Calculated properties

Zn(NH2)Cl in Pna21 by r2SCAN → net moment 0.00 μB/formula unit
spinel CdCr2O4 in Fd-3m by r2SCAN → total magnetic moment 0.00 μB/formula unit
Ir4Mg5Tm in P4/m by r2SCAN (remark: 4f moments left out) → magnetic moment per formula unit 0.00 μB
DyZr3Ir2 in Fd-3m by r2SCAN (remark: 4f moments left out) → net magnetic moment 0.00 μB per formula unit
RuRb2I6 in Fm-3m by PBEsol+SOC (remark: another spin order may be lower) → total magnetic moment 1.84 μB per formula unit
MnCrB2 in Amm2 by WC (remark: other calculations of this phase find no net moment) → M_tot per f.u. 1.95 Bohr magnetons
Ag4Lu in I4/m by PBE → net moment 0.00 μB/formula unit
NiCoSe2 in P-4m2 by r2SCAN+rVV10 → total spin moment 0.1 μB per formula unit